Computed values

We ran r2SCAN on a (102) slab of YCu6Ge2 (space group P4/mmm, no. 123) and found that its E_surf is 1.24 J/m2.
When a (310) slab of brownmillerite-type Sr2MnAlO5 is calculated with r2SCAN (remark: may be polar), the E_surf is 1.36 J/m2.
When a (11-20) slab of LiAuH2 (space group R-3m, no. 166) (4.7 Å thick film) is calculated with optB86b-vdW (remark: doubtful: it includes the strain energy of another functional's geometry), the E_surf is 0.52 J/m2.
When the (10-13) surface of Sc2VFe3 (space group P63/mmc) is calculated with r2SCAN, the E_surf is 2.05 J/m2.
When a (111) slab of ordered InAs0.25P0.75 (space group Amm2, no. 38) is calculated with r2SCAN+rVV10, the E_surf is 0.95 J/m2.
When the (10-10) surface of Fe2Co2PtNi (space group P-3m1) (3.5 Å film) is calculated with BEEF-vdW (remark: doubtful: it includes the strain energy of another functional's geometry), the E_surf is 2.04 J/m2.
We ran r2SCAN on a (001) slab of Ti2TaO2N (space group Amm2, no. 38) and found that its E_surf is 2.14 J/m2.
We ran r2SCAN+U on a (311) slab of Ni2GeO4 (space group Fd-3m, no. 227) (half a layer of Ni termination above 4 O) and found that its E_surf is 1.84 J/m2.
We ran PBEsol on a (110) slab of ordered Hf0.5Ti1.5CN (space group P4mm, no. 99) (10.9 Å thick film) and found that its E_surf is 1.47 J/m2.
When a (100) slab of ErCoSi (space group Pnma, no. 62) (Si termination above Co) is calculated with r2SCAN, the E_surf is 1.92 J/m2.
When a (012) slab of Ni3PtSi4 (space group P21/m, no. 11) (4 Si termination above Ni3Pt) is calculated with r2SCAN, the E_surf is 1.56 J/m2.
When a (10-10) slab of IrCu3 (space group P63/mmc, no. 194) (13.4 Å thick film) is calculated with HISS (remark: doubtful: it includes the strain energy of another functional's geometry), the E_surf is 2.07 J/m2.